Simulation summary

| Compound | Space group | Case | Method | Remark | Result |
|---|---|---|---|---|---|
| chalcopyrite ZnSiSb2 | - | holes | r2SCAN + SOC | The undoped crystal's own electrons and holes change the coefficient by 10 μV/K or more up to 10¹⁹ per cm³ at 900 K, and the second set's often at heavier doping and lower temperature too. Those values hang on the gap, and on giving electrons and holes the same relaxation time. r2SCAN usually makes a gap too narrow. HSE06 gives these bands a gap of 1.02 eV | maximum PF/τ at 300 K 4.8 ×10¹⁰ W/(m K² s); maximum PF/τ at 600 K 19 ×10¹⁰ W/(m K² s); maximum PF/τ at 900 K 39 ×10¹⁰ W/(m K² s) |
| potassium copper tin silicide (K3CuSn2Si2) | Pmmn, no. 59 | (100) facet | DFT-r2SCAN | - | surface energy per unit area 0.37 J m-2 |